HSE06 predicts that PZO in Amm2 has a computed band gap of 3.7 eV. HSE12s predicts that lanthanum zinc antimonide (LaZn2Sb) in P4/mmm has a lowest ω_opt(Γ) (< 0 if imaginary) of 29.10 cm^-1.